First-principles data

When the titanium platinum copper oxide Ti3Pt2CuO in Fd-3m, No. 227 is calculated with r2SCAN, the total magnetic moment is 0.00 μB per formula unit.

When intermetallic Mg14MnAl in Amm2, No. 38 is calculated with r2SCAN, the total magnetic moment is 3.93 μB per formula unit.

We ran r2SCAN on the chromium vanadium selenide Cr2V3Se6 in R-3, No. 148 and found that its total magnetic moment is 0.00 μB per formula unit.

When MnInZrF7 in Cmcm is calculated with r²SCAN+U, the total magnetic moment is 0.00 μB per formula unit.

We ran r2SCAN on the copper sulfide Cu2S in P21, No. 4 and found that its total magnetic moment is 0.00 μB per formula unit.

We ran r2SCAN on the scandium cobalt germanide Sc3Co2Ge3 in Cmcm, No. 63 and found that its total magnetic moment is 0.00 μB per formula unit.

We ran r²SCAN+rVV10 on B2F8Mg in C2/m, No. 12 and found that its total magnetic moment is 0.00 μB per formula unit.

When berthierite (FeS4Sb2) is calculated with PBE, the total magnetic moment is 0.00 μB per formula unit.